Calculated properties

crystal	space group	theory	remark	result
YAgGa2Al	F222	PET-OMat-S (machine-learned potential)	-	unit cell volume (Z = 4) 386.4 Å³
MgSc4In2HfO12	#5	MACE-MPA-0+D3(BJ) (machine-learned potential)	-	unit cell volume (40 atoms) 566.3 Å³; volume per atom 14.16 Å³
Sn6SSe4Te	#156	GGA-PBEsol	-	cell volume V (12 atoms) 319.0 Å³
In2Al5N6As	#160	GGA-PBEsol	-	unit cell volume (hexagonal axes, 42 atoms) 554.3 Å³
RbK2RhH6	#225	r2SCAN meta-GGA	-	cell volume (Z = 4) 616.4 Å³
Na3LuCl6	#148	GGA-PBEsol	-	unit-cell volume (hexagonal axes, Z = 3) 769.0 Å³; volume per atom 25.63 Å³
GeCo	Pm-3m	GGA-PBE	-	unit cell volume (Z = 1) 25.14 Å³; volume per atom 12.57 Å³
WTaGeSi3	#8	HSE06 hybrid DFT	-	unit cell volume (Z = 2) 171.4 Å³
Mg3SeS2	#9	r2SCAN meta-GGA	-	unit-cell volume (Z = 4) 571.9 Å³
RbAuF6	P42/mcm	r2SCAN meta-GGA	-	unit cell volume 291.7 Å³; number of formula units Z 2
Ta4Ru5Al	#123	r2SCAN meta-GGA	-	conventional cell volume (Z = 1) 153.2 Å³
CsKMgF4	#107	r2SCAN meta-GGA	-	volume of the conventional unit cell (Z = 2) 239.7 Å³
In3Ga2P4As	#160	MACE-MPA-0 (machine-learned potential)	-	unit cell volume (hexagonal axes, 30 atoms) 749.8 Å³; volume per atom 24.99 Å³
MoF5 (molybdenum pentafluoride)	#15	r2SCAN+U+rVV10	-	cell volume 314.6 Å³; number of formula units Z 4; volume per atom 13.11 Å³
PdAuBi3	Pm	r2SCAN+rVV10	-	unit cell volume (Z = 4) 507.0 Å³
ZrNbPd12Sb2	I4/mmm	HSEsol	-	volume of the unit cell (32 atoms) 492.1 Å³
PtTe	#194	GGA-PBE	-	unit cell volume 88.85 Å³; number of formula units Z 2
Ti2NiAl2	#160	SevenNet-0 (machine-learned potential)	-	unit cell volume (hexagonal axes) 229.6 Å³; number of formula units Z 3
Bi2Hf4N3	#164	r2SCAN meta-GGA	-	unit cell volume (9 atoms) 154.4 Å³
Ta2As3P	C2/m	MACE-MPA-0 (machine-learned potential)	-	volume of the conventional unit cell 425.4 Å³; number of formula units Z 4
LaMnBiO6	P312	HSE06 hybrid DFT	not the ground state	unit cell volume (9 atoms) 123.6 Å³
LaLuZrGa2	F222	r2SCAN meta-GGA	-	unit-cell volume (Z = 4) 497.8 Å³
AlPO4	P-3	r2SCAN+rVV10	-	volume of the unit cell (48 atoms) 1178 Å³; volume per atom 24.54 Å³
Hg2PF	#160	GGA-PBEsol	-	unit-cell volume (hexagonal axes, 12 atoms) 277.3 Å³; volume per atom 23.11 Å³
KHgCl3	Pm-3m	GGA-PBE	-	unit-cell volume (Z = 1) 152.2 Å³
Ge5SnSe4Te2	#25	GGA-PBEsol	-	cell volume 281.8 Å³; number of formula units Z 1
NbS (niobium monosulfide)	#62	GGA-PBE	-	unit cell volume 127.5 Å³; number of atoms in the cell 8
HfGe2SiO8	Pm	SevenNet-0 (machine-learned potential)	-	unit cell volume 120.1 Å³; number of atoms in the cell 12; volume per atom 10.00 Å³
TlMnCrO4	P1	r2SCAN+rVV10	-	cell volume 303.9 Å³; number of atoms in the cell 21
PtRu	#166	rSCAN	-	cell volume V (hexagonal axes, 6 atoms) 86.35 Å³
In2PN	#115	GGA-PBEsol	-	unit cell volume (Z = 1) 80.08 Å³
Fe3CoB2	#42	r2SCAN meta-GGA	-	volume of the unit cell (24 atoms) 215.7 Å³; volume per atom 8.989 Å³